Simulation summary

PBEsol predicts that Zn<sub>Al</sub> (next to 11 Al, 2 Cu, 1 Ir and 1 Ru) in RuIrCu<sub>2</sub>Al<sub>8</sub> (space group #21) (substituted fraction x = 1/24) has a N(E) within ~0.4 eV of E<sub>F</sub> of 0.381 states/eV per atom.

PBEsol predicts that ZrWN<sub>2</sub> (space group #174) has a N(E) within ~0.4 eV of E<sub>F</sub> of 0.166 states/eV per atom.

r2SCAN gives Cd<sub>4</sub>LaZn (space group #51) a N(E) within ~0.4 eV of E<sub>F</sub> of 0.357 states/eV per atom.

PBEsol predicts that Ir<sub>3</sub>NiSi<sub>2</sub> (space group #115) has a N(E) within ~0.4 eV of E<sub>F</sub> of 0.617 states/eV per atom.

PBEsol gives Ni<sub>3</sub>Pd<sub>3</sub>Cd<sub>2</sub> (space group #187) (periodic 1/1 multilayer) a N(E) within ~0.4 eV of E<sub>F</sub> of 1.111 states/eV per atom, a spin polarization around the Fermi energy of -41.00 % and a maximum site-projected spin moment of 0.526 μB.

r2SCAN+rVV10 gives B<sub>i</sub><sup>0</sup> in Mn<sub>3</sub>Fe<sub>3</sub>Ge<sub>2</sub> (space group #187) (periodic cell with 24 atoms) a N(E) within ~0.4 eV of E<sub>F</sub> of 0.681 states/eV per atom, a spin polarization around the Fermi energy of -30.47 %, a total spin moment m<sub>s</sub> of the cell of 51.17 μB and a maximum site-projected spin moment of 3.441 μB.

vdW-DF-C09 gives Sn<sub>Sb</sub> in CoNi<sub>2</sub>Sb (space group #123) (25% Sn-doped) a N(E) within ~0.4 eV of E<sub>F</sub> of 1.057 states/eV per atom.

LDA predicts that Ta<sub>2</sub>CoSi<sub>2</sub> (space group #12) has a N(E) within ~0.4 eV of E<sub>F</sub> of 0.521 states/eV per atom.

rMS-RPBEl predicts that AgSn (space group #194) has a N(E) within ~0.4 eV of E<sub>F</sub> of 0.357 states/eV per atom.

LAK gives Ge4Si5C3 (space group P3m1) a N(E) within ~0.4 eV of E<sub>F</sub> of 0.076 states/eV per atom.

HSE06 predicts that RuNiAl<sub>2</sub> (space group #123) has a N(E) within ~0.4 eV of E<sub>F</sub> of 0.154 states/eV per atom.

HSE06 gives GeSn<sub>2</sub> (space group #156) a N(E) within ~0.4 eV of E<sub>F</sub> of 0.076 states/eV per atom.

PBEsol predicts that Co<sub>8</sub>Mn<sub>3</sub>FeGa<sub>4</sub> (space group #221) has a N(E) within ~0.4 eV of E<sub>F</sub> of 0.616 states/eV per atom, a spin polarization around the Fermi energy of 48.65 %, a VRH shear modulus G of 94.73 GPa, a VRH Young's modulus of 248.4 GPa, a C<sub>11</sub> of 277.5 GPa and a C<sub>12</sub> of 190.4 GPa.

LDA gives Cu<sub>4</sub>SnPbSe<sub>6</sub> (space group #8) a N(E) within ~0.4 eV of E<sub>F</sub> of 0.389 states/eV per atom.

HLE17 gives indium(I) selenide (space group #58) (under 8 GPa pressure) a N(E) within ~0.4 eV of E<sub>F</sub> of 0.254 states/eV per atom.

r2SCAN-L gives W<sub>V</sub> in VCrB<sub>2</sub> (space group #38) (substituted fraction x = 1/7) a N(E) within ~0.4 eV of E<sub>F</sub> of 0.550 states/eV per atom.

LDA gives Ba<sub>3</sub>Zr<sub>2</sub>TaO<sub>9</sub> (space group #164) a N(E) within ~0.4 eV of E<sub>F</sub> of 0.183 states/eV per atom.

r2SCAN+SOC gives In<sub>Hf</sub><sup>0</sup> (6-fold site) in Hf<sub>4</sub>InN<sub>3</sub> (space group #194) (periodic cell with 48 atoms) a N(E) within ~0.4 eV of E<sub>F</sub> of 0.219 states/eV per atom.

HISS predicts that Cd substituting for Al (next to 8 Al, 2 Sc and 2 Ti) in ScTiAl6 (space group P4/mmm) (1 in 24) has a N(E) within ~0.4 eV of E<sub>F</sub> of 0.285 states/eV per atom.

LDA gives Ta<sub>Ge</sub> (7-fold site) in Pt<sub>3</sub>Ge<sub>2</sub> (space group #63) (substituted fraction x = 1/12) a N(E) within ~0.4 eV of E<sub>F</sub> of 0.385 states/eV per atom.

HSE06 gives Ta substituting for Mo (next to 2 Mo, 8 Pt and 2 W) in WMoPt2 (space group Pm) (1 in 8) a N(E) within ~0.4 eV of E<sub>F</sub> of 0.558 states/eV per atom.

r2SCAN gives Zn2CrWN4 (space group P3m1) (2 + 2 superlattice) a N(E) within ~0.4 eV of E<sub>F</sub> of 0.117 states/eV per atom.

r2SCAN gives YRu<sub>3</sub>AlSn (space group #187) a N(E) within ~0.4 eV of E<sub>F</sub> of 1.077 states/eV per atom.

PBEsol predicts that Sn<sub>i</sub><sup>0</sup> in Ba<sub>2</sub>AgZn<sub>3</sub>Sn<sub>4</sub> (space group #115) (periodic cell with 30 atoms) has a N(E) within ~0.4 eV of E<sub>F</sub> of 0.297 states/eV per atom.